Computed values

Crystal & Space group & Method & Remark & Total magnetic moment [μB per formula unit] \\
\hline
Gd$_{4}$O$_{4}$Se$_{3}$ & Amm2, No. 38 & DFT (r2SCAN) & - & 0.00 \\
CrGe$_{2}$Se$_{3}$ & Immm, No. 71 & DFT (r2SCAN) & another spin order may be lower & 4.00 \\